First-principles data

formula & symmetry & system & functional & result \\
\hline
ordered CuAlTe$_{1.5}$S$_{0.5}$ & C2 & for T = 600 K & r2SCAN+rVV10 & lattice thermal conductivity along the a axis 3.6 W/m-K; b-direction phonon thermal conductivity k$_{ph}$ 3.1 W/m-K; lattice part of the thermal conductivity along c 3.5 W/m-K \\
La$_2$YScS$_6$ & P2$_1$/c & - & r2SCAN & calculated bandgap energy 2.34 eV \\
PrNi$_2$Sn$_2$ & I4/mmm & - & r2SCAN & L* 69; CIE 1976 a* coordinate -6; CIE 1976 b* coordinate 0.00; CIELAB chroma C* 6 \\
V$_3$AuC & Pm$\bar{3}$m & - & r2SCAN & L* 79; CIE 1976 a* coordinate 1; CIE 1976 b* coordinate 3; CIELAB chroma C* 3 \\